First-principles data

Formula, Method, B_RPA [GPa]
chalcopyrite magnesium germanium diphosphide, the RPA on the bulk modulus (on r2SCAN's orbitals), 74.9